Computed values

* Cd2Mn3O8 (C2/m), T = 600 K: r2SCAN+U lattice thermal conductivity (a) 4.2 W/(m K), lattice thermal conductivity (b) 5.1 W/(m K), lattice thermal conductivity (c) 6.1 W/(m K)
* SrLa5Zn6 (Cmmm): r2SCAN Curie temperature 35 K, mean field temperature 51 K, Curie Weiss temperature 46 K, magnon bandwidth 228 meV
* YPt6Sb (P4/mmm): HSE06 theoretical band gap 0.00 eV
* CuZn3InS5 (P1), Nd on In's site, site 1a at 1.0 0.6 0.2, in the growth that favours it most: r2SCAN with HSE06 band edges formation energy with Fermi level at valence band top (charge 0) 1.20 eV, formation energy with Fermi level at valence band top (charge -1) 3.94 eV, formation energy with Fermi level at valence band top (charge -2) 6.36 eV
* Ga2AsSb(110) contacted by PdIn: r2SCAN with HSE06 band edges (remark: this method failed a lab check: a barrier's change between two contacts on one III–V crystal; this method failed a lab check: a barrier's change between two nitrides or other such compounds on Si or Ge) electron barrier 0.18 eV, hole barrier 0.23 eV
* Fe2Ni3Pt2 (C2/m): r2SCAN states at the Fermi level 0.89 per eV per atom
* Na2PbUCl8 (P2/m): r2SCAN+U field gradient Vzz (Na) 0.69 ×10²¹ V/m², field gradient's asymmetry (Na) 0.43, quadrupole coupling size (Na) 1.74 MHz, highest NQR line (Na) 0.897 MHz, field gradient Vzz (Pb) -36.9 ×10²¹ V/m², field gradient's asymmetry (Pb) 0.28
* B8 MgTe: derived from diffusion Monte Carlo on cohesion (with LDA's fixed nodes) and from the RPA on formation and cohesion (on r2SCAN's orbitals) shortfall of the RPA's cohesive energy 0.15 eV per atom